1. In4AlAsSb4 (space group R3m): PET-MAD-S 1.6 (machine-learned potential) formation enthalpy -0.24 eV per atom
2. CoAgO2 (space group P63/mmc, hexagonal): r²SCAN+U highest phonon frequency ω_max 711 cm^-1, highest longitudinal-optic mode frequency at the Brillouin zone centre 711 cm^-1, mean phonon frequency 389 cm^-1, Debye temperature Θ_D based on the mean phonon frequency ⟨ω⟩ 747 K, maximum phonon gap 36 cm^-1, energy of zero-point lattice vibrations 72.4 meV/atom
3. Hf2ON2 (space group P1, triclinic), O vacancy (V_O), 1a site at (0.52, 0.99, 0.7): HSE06 (remark: further charges may be stable) (2+/+) thermodynamic transition level above the valence band edge 1.80 eV, (2+/+) thermodynamic transition level below the conduction band edge 1.36 eV, (+/0) thermodynamic transition level above the valence band edge 2.20 eV, (+/0) thermodynamic transition level below the conduction band edge 0.97 eV
4. CrW3 (space group Fm-3m, cubic): SevenNet-l3i5 (machine-learned potential) min. optical phonon freq. at Γ (imag. as negative) 77.78 cm^-1
5. ScCoSr2O5 (space group P21, monoclinic): r²SCAN+U main component V_zz of the EFG tensor at Co 11.8 ×10²¹ V/m², electric field gradient asymmetry η at the cobalt nucleus 0.98, Co quadrupolar coupling constant C_Q (absolute value) 120 MHz, highest nuclear quadrupole resonance frequency of cobalt 23.1 MHz, main component V_zz of the EFG tensor at Sc 3.23 ×10²¹ V/m², electric field gradient asymmetry η at the scandium nucleus 0.19
6. BiCuSr (space group P-6m2, hexagonal): PBEsol B_0 47 GPa
7. In3AuBa (space group I4mm, tetragonal): r²SCAN formation enthalpy -0.61 eV per atom
8. P6/mmm ZrB2(0001) on R-3 NaBiO3(0001): r²SCAN+rVV10 (remark: this method failed a lab check: work of separation) work of interfacial separation 8.06 J/m2